DFT results

Q: What does PBEsol give for MnGa<sub>2</sub> (P6/mmm, No. 191)?
A: The magnetic moment is 0.00 μB per formula unit.

Q: What does PBEsol give for Ru4IrRh3Co6 (Pm) (remark: another spin order may be lower)?
A: The magnetic moment is 10.87 μB per formula unit.